Compound	Space group	Case	Functional	Remark	Formation energy [eV per atom]
Cr1 H6 Mg1 Rb2	P-3m1	-	SevenNet-l3i5 (machine-learned potential)	-	-0.2
As2 Se5 Si1	C2/m	-	DFT-r2SCAN	-	-0.2
Pt1 S1 Se3 Ti1	P3m1	-	r2SCAN+SOC	doubtful: it includes the strain energy of another functional's geometry	-0.9
Bi2 Sn1 Zr6	P-62m	-	DFT-HSE06	-	-0.5
Rh3 W1 Zn2	P4/mmm	-	DFT-r2SCAN	-	-0.4
HfMoMn	Imma	-	DFT-r2SCAN	-	-0.1
Ag2 Ba1 Ga6	Immm	-	DFT-r2SCAN	-	-0.2
Pb2MgSnTe4	P4mm	-	DFT-PBEsol	-	-0.4
Ag2 Br3 I1 K6	C2	-	DFT-r2SCAN	-	-1.3
CsInNbCl6	C2/c	-	r2SCAN+rVV10	-	-1.6
Bi2 Se6 Sn3	P-31m	-	DFT-r2SCAN	-	-0.4
Ca1 Sn4 Te5	Immm	-	r2SCAN+rVV10	-	-0.6
O4 Sn1 Ti1	I41md	spin-restricted	DFT-r2SCAN	-	-2.5
Ag1 Ga2 K1 S4	I-42m	-	AM05	-	-0.6
C3 S3 Ti2 Zr4	C2/c	-	DFT-r2SCAN	-	-1.5
Al2 B1 In3 P6	P3m1	-	DFT-PBEsol	-	-0.2
Ca1 Cu2 O4	I41/a	-	r2SCAN+rVV10	-	-1.6
Hg1 Mg34 Se36 Zn1	P-3m1	-	r2SCAN+rVV10	-	-1.4
Ba1 Ce1 O5 Ti2	P4/mmm	-	r2SCAN+U	-	-3.2
C3 Sc2 Si3 W4	C2/m	-	DFT-r2SCAN	-	-0.3
defect chalcopyrite zinc gallium selenide	-	-	DFT-PBEsol	-	-0.6
Zr4GaN2	Cmcm	-	DFT-r2SCAN	-	-1.4
Cs1 Li1 Te3 Y1	Cmcm	-	optB86b-vdW	-	-1.1
C1 Sc2 Sn2 Y2	I4/mmm	-	DFT-r2SCAN	-	-1.0